First-principles data

| Crystal | Symmetry | Case | Functional | Remark | Result |
|---|---|---|---|---|---|
| F6 Na2 Th1 | P321, No. 150 | (01-11) surface plane, terminated by half a layer of F over F and F | DFT (r2SCAN) | - | surface energy γ 0.56 J m⁻² |
| Fr2 O3 Os1 | P6_3/mmc, No. 194 | Os-189 Mossbauer data | r²SCAN+rVV10 | - | Os isomer shift relative to a ¹⁸⁹Ir source -2.60 mm/s |
| NdSF | P4/nmm | P on S's site, in the growth that favours it most | r²SCAN with HSE06 band edges | - | ΔE_f(q = +3) with the Fermi energy at the VBM -1.31 eV; ΔE_f(q = 0) with the Fermi energy at the VBM 1.53 eV; ΔE_f(q = -1) with the Fermi energy at the VBM 2.90 eV |
| Sc6Co5Rh | Cmmm | - | DFT (r2SCAN) | - | EFG V_zz (Rh) -2.80 ×10²¹ V/m²; asymmetry parameter η of the Rh EFG tensor 0.02 |
| Mn1 Pd1 | Pm-3m, No. 221 | - | optB88-vdW | in its own antiferromagnetic order | net magnetization 0.00 μB/atom |
| O4 Ti3 | P-1, No. 2 | - | r²SCAN+U | - | bulk modulus K 139 GPa |
| Ir1 Mn2 Ni1 | I-4m2, No. 119 | - | r²SCAN + spin-orbit coupling | - | magnetic anisotropy energy density 3.07 MJ/m³; MAE 0.50 meV per magnetic atom |
| ScGaN2 | Cm | - | DFT (LDA) | doubtful | electron effective mass m* 0.27 mₑ |
| Co4 Ge4 La1 | I4/m, No. 87 | - | DFT (r2SCAN) | - | density of electronic states at ε_F 0.55 per eV per atom |
| Sn2Se3S | R-3m | - | r²SCAN+rVV10 | - | monolayer ionization potential 6.44 eV; electron affinity (EA) of a single layer 5.34 eV; geometric thickness of one layer (without vdW radii) 3.19 Å; strain ε of the layer when freed from the bulk -0.2 %; center-to-center distance between adjacent layers in the bulk 6.28 Å; closest interlayer contact distance 3.80 Å |
| Mg1 O9 Ru2 Sr3 | P2_1/c, No. 14 | - | DFT (r2SCAN) | - | Néel temperature 198 K; magnetic transition temperature from mean-field theory (MFT) 362 K; Weiss temperature θ_W -584 K; magnon energy bandwidth 74 meV; maximum magnon propagation speed 39 km/s |
| Hf1 Mg2 N6 Zr3 | C2/m, No. 12 | - | DFT (r2SCAN) | - | L* value 37; CIE a* 16; CIELAB b* -21; CIELAB chroma 26 |
| Cs1 Pr1 Te3 Zn1 | Cmcm, No. 63 | - | r²SCAN+rVV10 | without LO-TO splitting | highest phonon wavenumber at q = 0 (without LO–TO splitting) 184 cm-1 |
| Cu2 Ga1 Gd1 O7 Sr2 | Ima2, No. 46 | - | r²SCAN+U | - | energy above hull (E_hull) 0.0 meV per atom; D_calc 6.26 g/cm³ |
| Cu2MnHfS4 | I-42m | - | DFT (r2SCAN) | - | conduction-band effective mass parallel to the ab plane 1.5 mₑ; electron effective mass along [001] 1.5 mₑ |
| N4 Ti5 | I4/m, No. 87 | - | DFT (r2SCAN) | - | V/N 10.5 A^3/atom |
| MgF2(100) with a TeO2(100) overlayer, lattice match 2 | - | - | r²SCAN+rVV10 | - | interface separation energy 0.177 J m⁻²; shortest interfacial contact distance 2.72 Å; interfacial dipole -0.0238 eV |
| NaLiGa2Se4 | I-4 | - | r²SCAN+rVV10 | - | V/N 24.7 A^3/atom |
| Mn5 O8 Sn1 | C2, No. 5 | - | r²SCAN+U | - | number of electrons in occupied 2p states per O atom 5.1; occupied O 2p band center relative to the valence band maximum -4.43 eV |
| Ir1 Si1 Y2 | Amm2, No. 38 | - | DFT (r2SCAN) | - | bulk modulus K 99 GPa |
| As4 Hg3 O8 | P2_1/c, No. 14 | - | Meep, on r²SCAN+rVV10 with the gap of HSE06 | - | wire-grid extinction ratio (ER) at λ = 193 nm 42.6 dB; wire grid polarizer transmission (193 nm) 29 % |
| C1 Mn2 Ti1 | P4/nmm, No. 129 | - | DFT (r2SCAN) | - | bulk modulus K 129 GPa |
| Cs1 S2 Ti1 | R3m, No. 160 | - | DFT-PBEsol | - | net magnetization 0.06 μB/atom |
| AgInMoO5 | C2/c | - | DFT (r2SCAN) | - | closest Mo–O contact distance 1.77 Å; closest In–O contact distance 2.01 Å; closest Ag–O contact distance 2.22 Å |